Compound & Space group & Functional & Maximum distance from Te to its first-shell neighbors [Å] \\
\hline
C2H6Cl5TaTe & Cmc21 & HSE06+D3 & 2.122 \\